Task: estimate the DFT-r2SCAN result for orthorhombic ZnSb (Pbca).
Answer: vibrational free energy (50 K) 21 meV/atom, vibrational free energy (100 K) 15 meV/atom, vibrational free energy (200 K) -11 meV/atom, vibrational free energy (298 K) -49 meV/atom, vibrational free energy (600 K) -209 meV/atom and vibrational free energy (1000 K) -482 meV/atom

Q: What does DFT-HSE06 give for orthorhombic GaZnLa₂ (Pmm2)?
A: The lowest optical phonon at the zone centre (negative if imaginary) is 21.11 cm⁻¹.

Q: What does DFT-r2SCAN give for tetragonal GaAsO₄ (I4₁md)?
A: The mean on site force constant (Ga) is 317 N/m, the mean on site force constant (As) is 508 N/m and the mean on site force constant (O) is 284 N/m.

Task: estimate the DFT-r2SCAN result for LaMgPdZn2 (Imm2).
Answer: width of hyperbolic range 0.00 eV and mean interband ε2 from 800 to 2500 nm 42

Q: What does r2SCAN+D3(BJ) give for cubic CdO₂?
A: The volume is 12.4 Å³/atom.

Task: estimate the DFT-r2SCAN result for monoclinic Ni₈Si₂P (C2/m).
Answer: field gradient Vzz (Si) 0.99 ×10²¹ V/m², field gradient's asymmetry (Si) 0.75, field gradient Vzz (P) 2.09 ×10²¹ V/m² and field gradient's asymmetry (P) 0.47

Task: estimate the HSE06+D3 result for monoclinic GaBrI₂ (Cm) (on the lattice of AlBrI2).
Answer: calculated band gap 2.76 eV

Q: What does DFT-r2SCAN give for 119Sn Mössbauer spectroscopy of monoclinic SnNaRbO₃ (C2/c)?
A: The isomer shift against CaSnO3 or SnO2 (Sn) is 0.47 mm/s, the quadrupole splitting (Sn) is 0.87 mm/s, the field gradient Vzz (Sn) is -9.72 ×10²¹ V/m² and the field gradient's asymmetry (Sn) is 0.71.